{"formula": "Ti4C3O", "sg": "Cmmm", "case": "neutral Ti vacancy defect (next to 4 C and 2 O), 32-atom supercell, referenced to the pure elements", "xc": "DFT-PBEsol", "formation energy [eV]": 5.33}
{"formula": "Sn8GeSi7", "sg": "P-4", "case": "neutral Si interstitial, 32-atom supercell, referenced to the pure elements", "xc": "rMS-RPBEl", "remark": "doubtful: it includes the strain energy of another functional's geometry", "formation energy [eV]": 2.86}
{"formula": "Cu3NiO(PO4)2", "sg": "P21/c", "case": "neutral Ni vacancy, Ni-rich", "xc": "r2SCAN+U", "formation energy [eV]": 4.63}
{"formula": "Sr5Al6", "sg": "P-6m2", "case": "neutral Sr vacancy defect (16-fold site), 33-atom simulation cell, Al-rich chemical potentials", "xc": "DFT (LDA)", "remark": "doubtful: it includes the strain energy of another functional's geometry", "formation energy [eV]": 1.34}
{"formula": "Ra2ScPtO6", "sg": "Fm-3m", "case": "neutral O interstitial, 40-atom cell, from the pure elements", "xc": "DFT-PBEsol", "formation energy [eV]": 3.79}
{"formula": "ZrPt5As", "sg": "P4/mmm", "case": "neutral Pt interstitial, 28-atom supercell, referenced to the pure elements", "xc": "PET-MAD-S 1.6 (machine-learned potential)", "formation energy [eV]": 2.00}